Calculated properties

CdZnSe2 (I-42d) by r2SCAN+rVV10 → vibrational entropy at 50 K 26.0 J/(mol K), vibrational entropy at 100 K 64.0 J/(mol K), vibrational entropy at 200 K 120.4 J/(mol K), vibrational entropy at 298 K 157.6 J/(mol K), vibrational entropy at 600 K 225.6 J/(mol K), vibrational entropy at 1000 K 276.4 J/(mol K)
AgSnGe2Te4 (P2/m) by r2SCAN+rVV10 → E_above_hull 48 meV per atom, cohesion energy 3.19 eV/atom, DOS at E_F 0.43 per eV per atom, bare Sommerfeld coefficient 8.00 mJ/(mol K²), volumetric mass density 6.85 g/cc, E_form (SOC) -0.084 eV/atom